Computed values

[r²SCAN with HSE06 band edges] TiSr₆O₈ (Fm3̄m), N_O center, Wyckoff position 24e at (0.2, 0, 0) (remark: further charges may be stable): full width at half maximum of the emission band at 300 K for electron capture at charge 0 = 0.70 eV
[r²SCAN with HSE06 band edges] Hf₂Ba₃O₇ (I4/mmm), Hf_Ba center, Wyckoff position 4e at (0, 0, 0.19) (remark: further charges may be stable): emission FWHM at 300 K for hole capture in charge state +1 = 0.79 eV
[r²SCAN with HSE06 band edges] AlGa₃P₄ (P4̄3m), V_Ga center: full width at half maximum of the emission band at 300 K for electron capture at charge -1 = 0.27 eV
[r²SCAN with HSE06 band edges] Pt₃ZnO₆ (Cmmm), V_O center, 8p position with fractional coordinates 0.21, 0.37, 0 (remark: further charges may be stable): full width at half maximum of the emission band at 300 K for electron capture at charge 0 = 0.25 eV
[r²SCAN with HSE06 band edges] ZrPtBa₂O₆ (Fm3̄m), Pt_Zr center (remark: further charges may be stable): emission FWHM at 300 K for hole capture in charge state -1 = 0.40 eV
[r²SCAN with HSE06 band edges] Al₃GaO₆ (R3̄), Mg_Ga center (remark: further charges may be stable): full width at half maximum of the emission band at 300 K for electron capture at charge 0 = 0.81 eV
[DD-RSH-CAM] cubic Dy₂O₃, Na_Dy center, Wyck. 8a, frac. coords. 0 0 0 (remark: further charges may be stable): full width at half maximum of the emission band at 300 K for electron capture at charge -1 = 0.72 eV
[r²SCAN with HSE06 band edges] beta-Li₃PO₄, Zn_Li center, site 4b, x/a = 0.25, y/b = 0.33, z/c = 0.5 (remark: further charges may be stable): emission FWHM at 300 K for hole capture in charge state -1 = 0.82 eV